Task: estimate the PBEsol result for a neutral missing Ru atom (next to 4 Al, 2 Co, 4 Ru and 4 Ta) in TaRu3Co2Al4 (No. 38) (40-atom host supercell).
Answer: density of states within about 0.4 eV of the Fermi energy 0.460 states/eV per atom, net μ_spin per cell 0.000 μB and largest local spin magnetic moment μ_spin 0.000 μB

Q: What does PBEsol give for CuAgGaBO4 (No. 82)?
A: The density of states within about 0.4 eV of the Fermi energy is 0.456 states/eV per atom and the highest Gamma-point phonon wavenumber of the calculated cell is 864.8 1/cm.

Task: estimate the r2SCAN result for V substituting for In in φ-AgIn2 (I4/mcm) (1 in 16).
Answer: density of states within about 0.4 eV of the Fermi energy 0.426 states/eV per atom, spin polarization near the Fermi level 12.02 %, net μ_spin per cell 3.351 μB and largest local spin magnetic moment μ_spin 3.079 μB

Q: What does r2SCAN give for TiNbAl6 (Cmme) (at 6 GPa)?
A: The density of states within about 0.4 eV of the Fermi energy is 0.279 states/eV per atom.

Q: What does BLYP give for Si substituting for P (next to 1 La, 2 Sc and 3 Y) in LaY2ScP4 (P2/m) (1 in 16)?
A: The density of states within about 0.4 eV of the Fermi energy is 0.245 states/eV per atom.

Q: What does r2SCAN give for Pt3Ni4Ge4 (No. 156) (+2.4% strain along the [0001] axis, no transverse cell relaxation)?
A: The density of states within about 0.4 eV of the Fermi energy is 0.417 states/eV per atom, the energy relative to the unstrained structure is 4.011 meV per atom and the uniaxial stress σ (positive in tension) is 3.770 GPa.

Task: estimate the LDA result for Mo3VSe7Te (No. 8).
Answer: density of states within about 0.4 eV of the Fermi energy 0.438 states/eV per atom

Task: estimate the r2SCAN result for Sn3C4 (No. 12).
Answer: density of states within about 0.4 eV of the Fermi energy 0.065 states/eV per atom

Task: estimate the PBEsol result for TiTe (Cmcm).
Answer: density of states within about 0.4 eV of the Fermi energy 0.730 states/eV per atom

Q: What does r2SCAN+SOC give for Ti10Zn8GaGe (No. 139)?
A: The density of states within about 0.4 eV of the Fermi energy is 0.896 states/eV per atom.

Task: estimate the PBEsol result for Mn5NiCo6 (No. 65).
Answer: density of states within about 0.4 eV of the Fermi energy 1.179 states/eV per atom, spin polarization near the Fermi level 23.33 % and largest local spin magnetic moment μ_spin 2.762 μB

Task: estimate the r2SCAN result for ZrTa5B6 (No. 12) ((001) in-plane biaxial strain of +2%).
Answer: density of states within about 0.4 eV of the Fermi energy 0.193 states/eV per atom, energy relative to the unstrained structure 14.83 meV per atom and half-trace of the in-plane stress tensor (compression negative) 9.299 GPa

Task: estimate the HSE06 result for TaRhZn2 (Cmm2).
Answer: density of states within about 0.4 eV of the Fermi energy 0.249 states/eV per atom

Task: estimate the r2SCAN result for Ni4Au (Immm).
Answer: density of states within about 0.4 eV of the Fermi energy 1.161 states/eV per atom, spin polarization near the Fermi level -73.29 % and largest local spin magnetic moment μ_spin 0.761 μB

Task: estimate the r2SCAN result for a neutral Sn interstitial in Sn3Si4 (C2/m) (42-atom cell) (remark: doubtful: the cell, or its vacuum, may be too small for this result).
Answer: density of states within about 0.4 eV of the Fermi energy 0.131 states/eV per atom

Q: What does r2SCAN give for TiFe2In (No. 123) (↑↑↓↓ spin order)?
A: The density of states within about 0.4 eV of the Fermi energy is 0.641 states/eV per atom and the largest local spin magnetic moment μ_spin is 2.514 μB.

Q: What does LDA give for FeRh3Al2 (No. 123)?
A: The density of states within about 0.4 eV of the Fermi energy is 0.542 states/eV per atom, the spin polarization near the Fermi level is -46.77 % and the largest local spin magnetic moment μ_spin is 2.984 μB.

Q: What does HISS give for Cd at the Zn position in La4Pt3Zn (No. 25) (on 1 of 4 sublattice sites)?
A: The density of states within about 0.4 eV of the Fermi energy is 0.620 states/eV per atom.

Q: What does r2SCAN+SOC give for a neutral missing Au atom (next to 12 Au) in CaAu7 (No. 225) (32-atom host supercell)?
A: The density of states within about 0.4 eV of the Fermi energy is 0.336 states/eV per atom.

Q: What does r2SCAN give for AlNb2Mo2W (No. 8)?
A: The density of states within about 0.4 eV of the Fermi energy is 0.749 states/eV per atom, the arithmetic mean of the Voigt and Reuss shear moduli is 69.94 GPa, the E_VRH is 189.2 GPa, the highest Gamma-point phonon wavenumber of the calculated cell is 339.2 1/cm, the ΔE_mix vs. Cmmm AlNb2Mo3 and Cmmm AlNb2W3 is 4.662 meV per atom and the Hill-averaged Poisson ratio is 0.353.

Q: What does optB88-vdW give for PdAg5 (No. 10)?
A: The density of states within about 0.4 eV of the Fermi energy is 0.264 states/eV per atom.

Task: estimate the mBEEF result for Mo3IrPtAl3 (No. 146).
Answer: density of states within about 0.4 eV of the Fermi energy 0.785 states/eV per atom

Q: What does HSE06 give for K at the Ba position in BaMnAl3 (No. 221) (on 1 of 8 sublattice sites)?
A: The density of states within about 0.4 eV of the Fermi energy is 0.308 states/eV per atom.

Task: estimate the r2SCAN-L result for Ag4Cu (Fmmm).
Answer: density of states within about 0.4 eV of the Fermi energy 0.261 states/eV per atom

Task: estimate the PBEsol result for VCrMo2C2N2 (No. 164) (lattice fixed to that of TiCrMo2C2N2).
Answer: density of states within about 0.4 eV of the Fermi energy 0.413 states/eV per atom

Q: What does r2SCAN+rVV10 give for Y2CuAl3 (No. 156)?
A: The density of states within about 0.4 eV of the Fermi energy is 0.436 states/eV per atom.

Q: What does HSE06 give for Zr at the Ti position (site 3 of 3) in HfNbTi3C5 (No. 160) (on 1 of 12 sublattice sites)?
A: The density of states within about 0.4 eV of the Fermi energy is 0.167 states/eV per atom.

Q: What does MGGAC give for Fe5Si3 (No. 193)?
A: The density of states within about 0.4 eV of the Fermi energy is 0.663 states/eV per atom, the spin polarization near the Fermi level is -61.40 % and the largest local spin magnetic moment μ_spin is 2.365 μB.
When it is measured, the ordered moment is 1.55 μB (Mn5Si3 type, for Fe, other of two inequivalent Fe sites).

Task: estimate the PBEsol result for YAuSi (No. 194).
Answer: density of states within about 0.4 eV of the Fermi energy 0.454 states/eV per atom

Task: estimate the r2SCAN+D3(BJ) result for NbPt4Se8Te2 (No. 156) (+2.4% (0001) biaxial strain, out-of-plane dimension fixed).
Answer: density of states within about 0.4 eV of the Fermi energy 0.328 states/eV per atom, energy relative to the unstrained structure 15.42 meV per atom and half-trace of the in-plane stress tensor (compression negative) 4.359 GPa

Q: What does r2SCAN give for a neutral Sn-on-Cu antisite (next to 8 Pd and 4 Sn) in Pd4Cu3Sn2 (No. 12) (36-atom host supercell)?
A: The density of states within about 0.4 eV of the Fermi energy is 0.344 states/eV per atom.

Q: What does mBEEF give for Bi at the Si position in La4Si2Sb (No. 122) (on 1 of 8 sublattice sites)?
A: The density of states within about 0.4 eV of the Fermi energy is 0.753 states/eV per atom.